First-principles data

With r2SCAN, we obtain for Pd4TaV3 [Fmm2] a unit cell volume of 473.3 Å³ and a number of atoms in the cell of 32.

Calculations on LiAuAl2Se4 [I-42m] with PET-MAD-S 1.6 (machine-learned potential) yield a volume of the conventional unit cell of 375.8 Å³, a number of atoms in the cell of 16 and a volume per atom of 23.48 Å³.

Calculations on In3GaPAs3 [P3m1] with r2SCAN yield a conventional cell volume (8 atoms) of 210.9 Å³ and a volume per atom of 26.36 Å³.

With r²SCAN-L, we obtain for WPd6Ga [P4/mmm] a volume of the unit cell (8 atoms) of 120.5 Å³ and a volume per atom of 15.06 Å³.

With HSE06, we obtain for InTa8 [I4/mmm] a volume of the conventional unit cell (Z = 2) of 332.7 Å³ and a volume per atom of 18.49 Å³.

With SevenNet-l3i5 (machine-learned potential), we obtain for AuSi3Sr [I4mm] a volume of the unit cell (10 atoms) of 197.1 Å³.

With PBEsol, we obtain for GaHgLa [P-6m2] a volume of the conventional unit cell (3 atoms) of 72.81 Å³.

With r2SCAN, we obtain for CsPb4Rh [I4/mcm] a unit cell volume of 830.9 Å³ and a number of formula units Z of 4.

With PET-OMat-S (machine-learned potential), we obtain for Co3Cr [Pm-3m] a unit-cell volume of 42.90 Å³ and a number of atoms in the cell of 4.

With r²SCAN+rVV10, we obtain for BaGe2Te2 [P-3m1] a unit cell volume (5 atoms) of 178.9 Å³.

With r2SCAN, we obtain for B2CrO6Sc [R-3] a unit-cell volume (hexagonal axes, Z = 3) of 279.9 Å³.

Calculations on Al7Ba2CdIr2 [P2/m] with r2SCAN yield a unit cell volume (12 atoms) of 268.6 Å³.

Calculations on SnWO5 [I4mm] with PW91 yield a unit cell volume of 271.5 Å³ and a number of atoms in the cell of 14.

Calculations on Y2ZnSn [P21/m] with PET-OMat-S (machine-learned potential) yield a cell volume V (8 atoms) of 207.7 Å³ and a volume per atom of 25.96 Å³.

Calculations on RbScTe2 [R-3m] with r2SCAN yield a conventional cell volume (hexagonal axes, Z = 3) of 411.7 Å³ and a volume per atom of 34.31 Å³.

Calculations on YB3C3 [Pm-3n] with r2SCAN yield a unit cell volume (Z = 2) of 110.7 Å³.

With r²SCAN+D4, we obtain for Bi2O6Sr [P-31m] a unit cell volume of 142.7 Å³ and a number of atoms in the cell of 9.

With PBEsol, we obtain for SrTl [Pm-3m] a cell volume V (Z = 1) of 65.16 Å³ and a volume per atom of 32.58 Å³.

Calculations on Cu2MgSr [R3m] with PBEsol yield a cell volume V (hexagonal axes, Z = 3) of 272.6 Å³ and a volume per atom of 22.72 Å³.

Calculations on IrSi2 [P-3m1] with r2SCAN yield a unit cell volume (Z = 2) of 98.34 Å³.

Calculations on nevskite (BiSe) [P-3m1] with r²SCAN+D4 yield a unit cell volume of 364.3 Å³, a number of atoms in the cell of 12 and a volume per atom of 30.36 Å³.

With r2SCAN, we obtain for Ag6InLi12 [R-3] a conventional cell volume (hexagonal axes) of 947.9 Å³ and a number of formula units Z of 3.

With PBEsol, we obtain for SiSn [Ama2] a unit cell volume (16 atoms) of 430.2 Å³.

With r²SCAN+rVV10, we obtain for VS2 [Pa-3] a volume of the unit cell (12 atoms) of 203.0 Å³.

With r2SCAN, we obtain for Eu3GaO6 [Cmc21] a unit-cell volume (Z = 4) of 563.6 Å³ and a volume per atom of 14.09 Å³.

With r2SCAN, we obtain for FeB-type zirconium monosilicide a cell volume of 141.3 Å³, a number of atoms in the cell of 8 and a volume per atom of 17.66 Å³.

Calculations on V5Mo4Rh [P4/mmm] with PBEsol yield a cell volume of 138.9 Å³ and a number of atoms in the cell of 10.

Calculations on NdPdBi [F-43m] with r2SCAN yield a unit cell volume (Z = 4) of 317.2 Å³ and a volume per atom of 26.43 Å³.

Calculations on hcp niobium with optB88-vdW yield a volume of the conventional unit cell of 37.57 Å³, a number of atoms in the cell of 2 and a volume per atom of 18.79 Å³.

Calculations on CaO6Pb2Sr [Pmn21] with r2SCAN yield a cell volume (20 atoms) of 284.8 Å³.

Calculations on CaMg4N4Zn [P63/mmc] with r2SCAN yield a volume of the conventional unit cell of 267.6 Å³, a number of atoms in the cell of 20 and a volume per atom of 13.38 Å³.

With r²SCAN+rVV10, we obtain for Zn4Ta2O9 [P-3c1] a unit cell volume of 325.5 Å³ and a number of atoms in the cell of 30.